[DFT-PBEsol] Ag₂CuAsSe₄ in #82: magnetization M = 0.00 Bohr magnetons per atom